Computed values

- warwickite-type MgScO(BO₃): r²SCAN unit cell volume (28 atoms) 285.9 Å³, volume per atom 10.21 Å³
- GeCu (No. 194): PET-OMat-S (machine-learned potential) unit cell volume (4 atoms) 63.51 Å³
- Cd2OS (Cm): HSE06 unit cell volume 324.1 Å³, number of atoms in the cell 16
- ordered RhIn₀.₅Al₀.₅ (No. 123): r²SCAN unit cell volume 59.40 Å³, number of atoms in the cell 4
- calcium zirconium titanium oxide Ca₂ZrTiO₆ (No. 146): r²SCAN unit cell volume (hexagonal axes, 30 atoms) 368.7 Å³, volume per atom 12.29 Å³
- rubidium gold bromide Rb₃Au₂Br (No. 123): r²SCAN unit cell volume (6 atoms) 208.7 Å³
- GaSe (P-6m2): LDA unit cell volume 187.6 Å³, number of formula units Z 4
- Mg₂SnSiAs₄ (No. 82): r²SCAN+rVV10 unit cell volume (16 atoms) 403.7 Å³
- LaScYSbO₆ (No. 146): LDA unit cell volume (hexagonal axes, Z = 3) 424.1 Å³
- indium cadmium fluoride InCdF₃ (No. 221): PBEsol unit cell volume (5 atoms) 84.98 Å³
- intermetallic TiFe (No. 65): MACE-MPA-0 (machine-learned potential) unit cell volume 159.1 Å³, number of formula units Z 6
- cadmium zinc oxide CdZn₅O₆ (No. 157): PET-MAD-S 1.6+D3(BJ) (machine-learned potential) unit cell volume (12 atoms) 147.8 Å³
- barium strontium fluoride BaSrF₄ (No. 123): PET-MAD-S 1.6 (machine-learned potential) unit cell volume 107.6 Å³, number of formula units Z 1
- iron carbide Fe₇C₃ (No. 62): LAK unit cell volume (40 atoms) 386.0 Å³
- TiFePd2 (I4/mmm): optB86b-vdW unit cell volume 112.9 Å³, number of formula units Z 2, volume per atom 14.11 Å³
- 2H-GaSb: rev-vdW-DF2 unit cell volume 120.5 Å³, number of formula units Z 2